Formula; Symmetry; Case; Method; Remark; γ_surf [J/m2]
Hf3OsCu2; P4/mmm; (103) surface; r²SCAN; -; 1.9
orthorhombic LaScO3; Pnma; (001) surface; r2SCAN+rVV10; -; 1.5
nickel platinum oxide (NiPt₂O₆); P3̄1m, no. 162; (101̄0) facet, outermost layer half a layer of NiO₂, subsurface PtO₂; r²SCAN; -; 1.6
magnesium scandium sulfide (MgScS₂); R3̄m, no. 166; (112̄0) facet, 3.6 Å slab; HSE06; doubtful: it includes the strain energy of another functional's geometry; 0.9
(0001) intermetallic Zr₅Al₄ surface; P6₃/mcm, no. 193; outermost layer half a layer of Zr₂Al, subsurface Zr₃Al₃; r²SCAN; -; 1.9
potassium samarium boride (KSmB₁₂); Fm3̄m, no. 225; (3 1 1) facet; r²SCAN; -; 2.4
LaNiGa; P21/c; (001) surface, ending in LaGa over Ni; r²SCAN; -; 1.4
CaV2O6; C2/m; (10-1) surface; r²SCAN; -; 0.6
orthorhombic LaTiO3; Pnma; (001) surface; r2SCAN+rVV10; -; 1.4
(1 1 0) Cu₂HgSnTeSe₃ surface; Cm, no. 8; -; r2SCAN+rVV10; -; 0.5
potassium scandium protactinium sulfide (KSc₂PaS₄); R3̄m, no. 166; (0001) facet; r²SCAN; -; 0.6
nickel palladium chloride (NiPdCl₄); P2/m, no. 10; (1 1 1̄) facet; r2SCAN+U; -; 0.2
titanium vanadium oxide (TiV₂O₄); Fd3̄m, no. 227; (3 1 0) facet; r2SCAN+U; -; 1.7
magnesium lanthanum nickel phosphide (MgLaNi₂P₂); P3̄m1, no. 164; (112̄0) facet, 4.0 Å slab; r2SCAN+rVV10; -; 1.3
iron silicide (Fe₉Si); R3̄m, no. 166; (101̄7) facet; r²SCAN; -; 2.5
(1 0 0) In₂AlPSb₂ surface; I4̄m2, no. 119; 8.8 Å slab; vdW-DF3-opt2; doubtful: it includes the strain energy of another functional's geometry; 0.6
(112̄9) intermetallic Y₂Cu₇ surface; R3̄m, no. 166; -; r²SCAN; -; 1.4
Mg2CdZnO4; Cm; (010) surface, 8.3 Å film; MACE-MPA-0 (machine-learned potential); -; 1.0
chromium titanium molybdenum nitride (CrTi₂MoN₄); P3m1, no. 156; (112̄0) facet, 4.2 Å slab; HSE06; doubtful: it includes the strain energy of another functional's geometry; 2.4
BiNiSe; P213; (211) surface, no spin; r2SCAN+rVV10; -; 0.8
tantalum phosphide (TaP₂); C2/m, no. 12; (1 0 1̄) facet; r²SCAN; -; 1.4
magnesium palladium arsenide (MgPd₂As); Cmcm, no. 63; (0 0 1) facet, 10.8 Å slab; CHGNet 0.3.0 (machine-learned potential); -; 0.6
(202̄5) intermetallic Zr₂TaRe₃ surface; R3̄m, no. 166; -; r²SCAN; -; 3.0
(0 0 1) intermetallic Zr₂Sn surface; Pnma, no. 62; outermost layer Zr, subsurface Sn; r²SCAN; -; 1.8
yttrium scandium telluride (YScTe₃); P2₁/m, no. 11; (1 0 2̄) facet, outermost layer Te, subsurface YTe, Sc and Te; r2SCAN+rVV10; -; 0.5
Mo4CP2; Pbam; (111) surface; r²SCAN; -; 1.7
NiGa2O4; Imma; (211) surface; r2SCAN+U; may be polar; 1.7
lead ruthenium oxide (Pb₃Ru₃O₁₁); Pn3̄, no. 201; (1 1 1) facet; r²SCAN; -; 0.7
PdPtSi; P-62m; (11-21) surface; r²SCAN; -; 1.5
(1 1 2) Sr₃AlO₄F surface; I4/mcm, no. 140; outermost layer half a layer of Sr₄O₂, subsurface 2 O; r²SCAN; -; 1.0
chromium boride (Cr₅B₃); I4/mcm, no. 140; (1 1 2) facet, spin polarisation off; r²SCAN; -; 3.5
Rb3ReO5; P-421m; (201) surface; r²SCAN; -; 0.3